{"compound": "Cs2InSbCl6", "space_group": "Fm-3m, No. 225", "method": "r²SCAN", "rigidity modulus [GPa]": 8, "Young's modulus [GPa]": 21}
{"compound": "Na2MgTe2", "space_group": "Ibam", "method": "r²SCAN", "rigidity modulus [GPa]": 9, "Young's modulus [GPa]": 25}
{"compound": "FeAlN", "space_group": "P4/nmm", "method": "r²SCAN", "rigidity modulus [GPa]": 107, "Young's modulus [GPa]": 272}
{"compound": "TiCoRhGe", "space_group": "F-43m, No. 216", "method": "r²SCAN", "rigidity modulus [GPa]": 71.0, "Young's modulus [GPa]": 190, "transverse contraction ratio": 0.34, "mass density [g cm⁻³]": 8.72, "modulus of hydrostatic compression [GPa]": 200, "universal elastic anisotropy index": 1.5}
{"compound": "TcH3C2O2Cl2", "space_group": "P-1, No. 2", "method": "r2SCAN+rVV10", "rigidity modulus [GPa]": 9.5, "Young's modulus [GPa]": 23.2, "transverse contraction ratio": 0.23, "mass density [g cm⁻³]": 2.83, "modulus of hydrostatic compression [GPa]": 13.5, "universal elastic anisotropy index": 1.1}
{"compound": "TaPd5Ag2", "space_group": "I4/mmm, No. 139", "method": "r²SCAN", "rigidity modulus [GPa]": 59.3, "Young's modulus [GPa]": 159, "transverse contraction ratio": 0.34, "mass density [g cm⁻³]": 12.3, "modulus of hydrostatic compression [GPa]": 165, "universal elastic anisotropy index": 0.39}
{"compound": "MnNi5Zn6", "space_group": "Immm", "method": "r²SCAN", "rigidity modulus [GPa]": 60.1, "Young's modulus [GPa]": 159, "transverse contraction ratio": 0.33, "mass density [g cm⁻³]": 8.57, "modulus of hydrostatic compression [GPa]": 153, "universal elastic anisotropy index": 3.4}
{"compound": "SrAuSb", "space_group": "I41md, No. 109", "method": "r2SCAN+rVV10", "rigidity modulus [GPa]": 25, "Young's modulus [GPa]": 65}
{"compound": "C18H16Cl2N4O2S2", "space_group": "P-1, No. 2", "method": "r2SCAN+rVV10", "rigidity modulus [GPa]": 7.4, "Young's modulus [GPa]": 18.8, "transverse contraction ratio": 0.27, "mass density [g cm⁻³]": 1.65, "modulus of hydrostatic compression [GPa]": 12.2, "universal elastic anisotropy index": 3.5}
{"compound": "Hf4Co4Si7", "space_group": "I4/mmm, No. 139", "method": "r²SCAN", "rigidity modulus [GPa]": 132, "Young's modulus [GPa]": 325, "transverse contraction ratio": 0.23, "mass density [g cm⁻³]": 9.32, "modulus of hydrostatic compression [GPa]": 198, "universal elastic anisotropy index": 0.07}
{"compound": "Mo24IrSi7", "space_group": "Im-3, No. 204", "method": "r²SCAN", "rigidity modulus [GPa]": 138, "Young's modulus [GPa]": 354}
{"compound": "YReB4", "space_group": "Pbam, No. 55", "method": "r²SCAN", "rigidity modulus [GPa]": 204, "Young's modulus [GPa]": 475, "transverse contraction ratio": 0.17, "mass density [g cm⁻³]": 8.51, "modulus of hydrostatic compression [GPa]": 238, "universal elastic anisotropy index": 0.02}
{"compound": "Sr2MgHfS5", "space_group": "Cmc21, No. 36", "method": "r²SCAN", "rigidity modulus [GPa]": 25.8, "Young's modulus [GPa]": 63.9, "transverse contraction ratio": 0.24, "mass density [g cm⁻³]": 4.20, "modulus of hydrostatic compression [GPa]": 39.3, "universal elastic anisotropy index": 0.70}
{"compound": "RuIr2ZnGa2Ge2", "space_group": "Pnna, No. 52", "method": "r²SCAN", "rigidity modulus [GPa]": 85, "Young's modulus [GPa]": 220}
{"compound": "SrAg8Zn4", "space_group": "I4/mmm, No. 139", "method": "r²SCAN", "rigidity modulus [GPa]": 25.0, "Young's modulus [GPa]": 68.5, "transverse contraction ratio": 0.37, "mass density [g cm⁻³]": 8.69, "modulus of hydrostatic compression [GPa]": 85.9, "universal elastic anisotropy index": 0.73}
{"compound": "Sr3NiZn2", "space_group": "Pnma", "method": "r2SCAN+rVV10", "rigidity modulus [GPa]": 13, "Young's modulus [GPa]": 34}
{"compound": "Y2Co2Te", "space_group": "P63/mmc, No. 194", "method": "r²SCAN", "rigidity modulus [GPa]": 42.9, "Young's modulus [GPa]": 110, "transverse contraction ratio": 0.28, "mass density [g cm⁻³]": 6.29, "modulus of hydrostatic compression [GPa]": 82.6, "universal elastic anisotropy index": 0.03}
{"compound": "TmPt3", "space_group": "Pm-3m", "method": "r²SCAN", "rigidity modulus [GPa]": 84.2, "Young's modulus [GPa]": 221, "transverse contraction ratio": 0.31, "mass density [g cm⁻³]": 18.8, "modulus of hydrostatic compression [GPa]": 199, "universal elastic anisotropy index": 0.25}
{"compound": "Fe3Co4Ni16B6", "space_group": "F-43m", "method": "r²SCAN", "rigidity modulus [GPa]": 105, "Young's modulus [GPa]": 274}
{"compound": "Ca3Pt3Ga8", "space_group": "C2/m, No. 12", "method": "r²SCAN", "rigidity modulus [GPa]": 36.8, "Young's modulus [GPa]": 97.3, "transverse contraction ratio": 0.32, "mass density [g cm⁻³]": 8.16, "modulus of hydrostatic compression [GPa]": 90.0, "universal elastic anisotropy index": 0.81}
{"compound": "B2 MgTl", "method": "r²SCAN", "rigidity modulus [GPa]": 5, "Young's modulus [GPa]": 15}
{"compound": "LiBaGa3N4", "space_group": "P2/m, No. 10", "method": "r²SCAN", "rigidity modulus [GPa]": 77, "Young's modulus [GPa]": 190}
{"compound": "C16H14Cu2I2S2", "space_group": "P-1, No. 2", "method": "r2SCAN+rVV10", "rigidity modulus [GPa]": 6.2, "Young's modulus [GPa]": 16.2, "transverse contraction ratio": 0.30, "mass density [g cm⁻³]": 2.40, "modulus of hydrostatic compression [GPa]": 13.2, "universal elastic anisotropy index": 1.8}
{"compound": "Sr5In2N4", "space_group": "Cmce, No. 64", "method": "r²SCAN", "rigidity modulus [GPa]": 38.1, "Young's modulus [GPa]": 93.8, "transverse contraction ratio": 0.23, "mass density [g cm⁻³]": 4.90, "modulus of hydrostatic compression [GPa]": 58.3, "universal elastic anisotropy index": 0.06}
{"compound": "cubic perovskite KNbO3", "experimental value": "density = 4.634 g/cm³ (cubic perovskite, calculated from crystal structure); KNbO3 (orthorhombic, Amm2): bulk modulus = 143 GPa (300 K, isothermal, Murnaghan fit up to 12 GPa, X-ray diffraction under pressure)", "method": "r²SCAN", "rigidity modulus [GPa]": 125, "Young's modulus [GPa]": 310, "transverse contraction ratio": 0.24, "mass density [g cm⁻³]": 4.68, "modulus of hydrostatic compression [GPa]": 195, "universal elastic anisotropy index": 0.34}
{"compound": "Ni4B3", "space_group": "C2/c, No. 15", "method": "r²SCAN", "rigidity modulus [GPa]": 101, "Young's modulus [GPa]": 265}
{"compound": "NbPtGa", "space_group": "F-43m, No. 216", "method": "r²SCAN", "rigidity modulus [GPa]": 74.4, "Young's modulus [GPa]": 196, "transverse contraction ratio": 0.32, "mass density [g cm⁻³]": 10.9, "modulus of hydrostatic compression [GPa]": 182, "universal elastic anisotropy index": 0.46}
{"compound": "Sr2Mg3Al", "space_group": "R-3m", "method": "r²SCAN", "rigidity modulus [GPa]": 21.7, "Young's modulus [GPa]": 53.0, "transverse contraction ratio": 0.22, "mass density [g cm⁻³]": 2.62, "modulus of hydrostatic compression [GPa]": 31.6, "universal elastic anisotropy index": 0.21}
{"compound": "Ti3SbS8", "space_group": "R-3m, No. 166", "method": "r2SCAN+rVV10", "rigidity modulus [GPa]": 21.5, "Young's modulus [GPa]": 54.4, "transverse contraction ratio": 0.26, "mass density [g cm⁻³]": 3.43, "modulus of hydrostatic compression [GPa]": 29.0, "universal elastic anisotropy index": 9.0}
{"compound": "CuPt-ordered InGaP2", "space_group": "R3m, No. 160", "method": "r2SCAN+rVV10", "rigidity modulus [GPa]": 43, "Young's modulus [GPa]": 108}
{"compound": "Mg3HgS4", "space_group": "P-43m, No. 215", "method": "r²SCAN", "rigidity modulus [GPa]": 19.3, "Young's modulus [GPa]": 52.2, "transverse contraction ratio": 0.35, "mass density [g cm⁻³]": 3.56, "modulus of hydrostatic compression [GPa]": 59.3, "universal elastic anisotropy index": 1.3}
{"compound": "CuInSeS", "space_group": "R3m", "method": "r²SCAN", "rigidity modulus [GPa]": 20.6, "Young's modulus [GPa]": 55.9, "transverse contraction ratio": 0.36, "mass density [g cm⁻³]": 5.22, "modulus of hydrostatic compression [GPa]": 64.4, "universal elastic anisotropy index": 1.5}